Calculated properties

| formula | symmetry | system | method | result |
|---|---|---|---|---|
| Cu2MoSe4 | I-42m | at 300 K | r2SCAN+rVV10 | median velocity of phonons carrying heat along the best-conducting direction 1.6 km s⁻¹; τ_median of heat carriers along the axis of largest κ 20 ps |
| BaMn(PO4)2 | P-3 | at 600 K | r2SCAN+U | median velocity of phonons carrying heat along the best-conducting direction 2.4 km s⁻¹; τ_median of heat carriers along the axis of largest κ 1.4 ps |
| RbBe2(BO3)F2 | R-3c | at 300 K | DFT-r2SCAN | median velocity of phonons carrying heat along the best-conducting direction 3.1 km s⁻¹; τ_median of heat carriers along the axis of largest κ 1.2 ps |
| CsVF4 | P2/c | at 300 K | r2SCAN+U | median velocity of phonons carrying heat along the best-conducting direction 1.6 km s⁻¹; τ_median of heat carriers along the axis of largest κ 0.78 ps |
| Li2C2N8·2H2O | P-1 | calculated at 300 K | r2SCAN+rVV10 | median velocity of phonons carrying heat along the best-conducting direction 3.1 km s⁻¹ |
| AuAlSe2 | Ibam | at 600 K | r2SCAN+rVV10 | median velocity of phonons carrying heat along the best-conducting direction 1.7 km s⁻¹; τ_median of heat carriers along the axis of largest κ 3.1 ps |
| Bi2Se2S | R-3m | calculated at 300 K | r2SCAN+rVV10 | median velocity of phonons carrying heat along the best-conducting direction 1.3 km s⁻¹; τ_median of heat carriers along the axis of largest κ 18 ps |
| AgGaAl4S8 | P-42m | calculated at 600 K | DFT-r2SCAN | median speed of heat-carrying phonons along the lowest-κ direction 2.0 km s⁻¹; median phonon scattering time for heat-carrying modes in the direction of poorest heat conduction 17 ps |
| NaNdS2 | R-3m | calculated at 300 K | DFT-r2SCAN | median speed of heat-carrying phonons along the lowest-κ direction 2.0 km s⁻¹; median phonon scattering time for heat-carrying modes in the direction of poorest heat conduction 27 ps |
| Ca5(PO4)3F | P63/m | at 300 K | DFT-r2SCAN | median heat-carrier speed 3.5 km s⁻¹ |
| MgB2C2 | Pnnm | calculated at 600 K | DFT-r2SCAN | median speed of heat-carrying phonons along the lowest-κ direction 4.0 km s⁻¹; median phonon scattering time for heat-carrying modes in the direction of poorest heat conduction 2.8 ps |
| buckhornite (Pb2BiAuTe2S3) | - | calculated at 300 K | r2SCAN+rVV10 | median speed of heat-carrying phonons along the lowest-κ direction 1.3 km s⁻¹; median phonon scattering time for heat-carrying modes in the direction of poorest heat conduction 12 ps |
| AlGeSe | R-3m | calculated at 300 K | r2SCAN+rVV10 | median speed of heat-carrying phonons along the lowest-κ direction 1.4 km s⁻¹; median phonon scattering time for heat-carrying modes in the direction of poorest heat conduction 130 ps |
| MgBr2 | P-3m1 | at 300 K | r2SCAN+rVV10 | median speed of heat-carrying phonons along the lowest-κ direction 1.4 km s⁻¹; median phonon scattering time for heat-carrying modes in the direction of poorest heat conduction 21 ps |
| Y(CN2)F | P21/m | calculated at 300 K | DFT-r2SCAN | median velocity of phonons carrying heat along the best-conducting direction 2.7 km s⁻¹; τ_median of heat carriers along the axis of largest κ 7.8 ps |
| In2(CN2)3 | R-3c | calculated at 600 K | DFT-r2SCAN | median heat-carrier speed 2.6 km s⁻¹ |
| RbNdO2 | R-3m | calculated at 300 K | DFT-r2SCAN | median velocity of phonons carrying heat along the best-conducting direction 2.0 km s⁻¹; τ_median of heat carriers along the axis of largest κ 6.7 ps |
| Cs2RbV3F12 | P-1 | calculated at 300 K | r2SCAN+U | median velocity of phonons carrying heat along the best-conducting direction 1.5 km s⁻¹; τ_median of heat carriers along the axis of largest κ 0.62 ps |
| KFeSe2 | C2/c | at 300 K | r2SCAN+rVV10 | median velocity of phonons carrying heat along the best-conducting direction 1.4 km s⁻¹; τ_median of heat carriers along the axis of largest κ 3.3 ps |
| Cu3(AsO4)2 | P-1 | at 300 K | DFT-r2SCAN | median speed of heat-carrying phonons along the lowest-κ direction 1.2 km s⁻¹; median phonon scattering time for heat-carrying modes in the direction of poorest heat conduction 9.4 ps |
| SrGaAsO | P63mc | calculated at 300 K | DFT-r2SCAN | median speed of heat-carrying phonons along the lowest-κ direction 1.7 km s⁻¹; median phonon scattering time for heat-carrying modes in the direction of poorest heat conduction 17 ps |
| RbPt(SO4)2 | P-1 | calculated at 300 K | DFT-r2SCAN | median speed of heat-carrying phonons along the lowest-κ direction 1.0 km s⁻¹; median phonon scattering time for heat-carrying modes in the direction of poorest heat conduction 5.7 ps |
| α-NaAlO2 | - | calculated at 600 K | DFT-r2SCAN | median velocity of phonons carrying heat along the best-conducting direction 3.4 km s⁻¹; τ_median of heat carriers along the axis of largest κ 0.98 ps |
| SrGaAlSe4 | P4/nbm | calculated at 300 K | r2SCAN+rVV10 | median velocity of phonons carrying heat along the best-conducting direction 1.7 km s⁻¹; τ_median of heat carriers along the axis of largest κ 12 ps |